Calculated properties

With r²SCAN+rVV10, we obtain for BaHfSe3 [Cmcm, #63] a mean Bader charge on barium atoms of 1.49 e, a mean Bader charge on hafnium atoms of 2.08 e and a mean Bader charge on selenium atoms of -1.19 e.
With r²SCAN, we obtain for Co3Ni4 [I4/mmm] a K_0 of 222 GPa.
Calculations on LaPt2GaSi [P4/nmm, #129] with r²SCAN yield a DOS at E_F with SOC of 0.49 per eV per atom.
Calculations on 2L-AlOCl with r²SCAN+rVV10 yield a separation energy per unit area of 0.231 J/m², a tangential stiffness of 18.7 GPa/nm and a vertical distance between the layers' facing surface atoms of 2.81 Å.
With r²SCAN, we obtain for Ca8AgN4 [I4/m, #87] a K_0 of 50 GPa.
Calculations on PdS [P42/mmc, #131] with r²SCAN yield a spectral reflectance R(λ) at 450 nm of 44 %, a spectral reflectance R(λ) at 550 nm of 49 %, a spectral reflectance R(λ) at 633 nm of 46 % and a spectral reflectance R(λ) at 650 nm of 46 %.
Calculations on RbK4AuAs2 [R-3m, #166] with MACE-MPA-0 (machine-learned potential) yield a K_0 of 17 GPa.
Calculations on Sr2PdPt3 [R-3m, #166] with r²SCAN yield a volume of 20.0 A^3/atom.
Calculations on SrCa2Se3 [P-3m1, #164] with r²SCAN+rVV10 yield an energy above the convex hull of 9 meV per atom, a crystal binding energy relative to isolated atoms of 4.76 eV/atom and a density of 4.11 g/cc.
With r²SCAN, we obtain for Zr2Mn3Si4 [P21/c, #14] an elastic constant C46 of -5.9 GPa.
With r²SCAN+U, we obtain for CoNb2O6 [P42/mnm, #136] an energy separation to the next valence band of the same spin of 0.00 eV.
With r²SCAN+U, we obtain for CsLi2CeBr6 [R-3] a Ce atomic magnetic moment μ(Ce) of 1.01 Bohr magnetons.